Computed values

formula; symmetry; case; method; remark; result
NaCa2VF8; Cmmm; -; r²SCAN+U shifted to the HSE06 gap; -; "n (E ∥ a, λ = 589 nm) 1.41; refractive index along the b axis at 589 nm 1.43; index of refraction along c at a wavelength of 589 nm 1.46"
Ag2CdSnTe4; I-42m; hole transport; HSE06 + SOC; -; "S (900 K, doping 1e+18 cm⁻³) -51 uV/K; S (900 K, doping 1e+19 cm⁻³) 332 uV/K; S (900 K, doping 1e+20 cm⁻³) 215 uV/K; S (900 K, doping 1e+21 cm⁻³) 87 uV/K"
Ni15CuGe4; P4/mmm; -; DFT (r2SCAN); -; volume per atom 11.0 Å3/atom
Y3GeO7; C2221; -; DFT (r2SCAN); -; net magnetization 0.09 μB/atom
CoTeO4; P21/c; -; r²SCAN+U; -; "Co root mean square displacement (1D RMSD) at 298 K 0.069 Å; Te root mean square displacement (1D RMSD) at 298 K 0.051 Å; O root mean square displacement (1D RMSD) at 298 K 0.076 Å"
barium bismuth oxyborate; C2/m; -; DFT (PBEsol); -; calculated lowest direct band-gap energy E_dir 3.407 eV
C0.78H0.22 glass (1.914 g/cm3); -; -; r²SCAN+rVV10; a learned potential made the glass; "300 K min. thermal conductivity (Cahill-Pohl) 1.8 W/mK; Cahill minimum lattice thermal conductivity κ_min at high temperature 3.1 W/mK; longitudinal speed of sound 10.6 km/s; transverse elastic wave velocity 6.10 km/s"
Ba4SrSn5O15; P4/mmm; -; DFT (r2SCAN); -; "dimensionless Fröhlich coupling strength for electrons 1.43; polaron binding energy E_pol (electron) 78 meV; electron polaron mass 0.27 m0; ⟨ħω_LO⟩ 53 meV"
Au3Sn2In; P-6m2; -; HISS; -; volume per atom 22.5 Å3/atom
MgZnSe2; R3m; Se vacancy, site 3a at 0 0 0.13; r²SCAN+rVV10 with HSE06 band edges; further charges may be stable; "zero-phonon line energy E_ZPL for capture of a hole by the defect with charge 0 1.44 eV; Franck-Condon shift dFC for capture of a hole by a center of charge 0 1.29 eV; avg. phonon energy (h⁺ capture at q = 0) 12 meV; lower bound on the Huang–Rhys factor S for hole capture in charge state 0 103.6; classical barrier for nonradiative hole capture in charge state 0 0.00 eV"
ZnTe (110) with a PtGa2 overlayer; -; -; DFT (r2SCAN); -; specific interface energy γi 0.82 J/m^2
RbErZnTe3; Cmcm; 300 K; r²SCAN+rVV10; -; "phonon thermal conductivity in the a direction inside one 100 nm grain 1.6 W/mK; κL along b in a single 100 nm grain 0.34 W/mK; single-grain lattice thermal conductivity κl (c axis, 100 nm grain) 0.96 W/mK"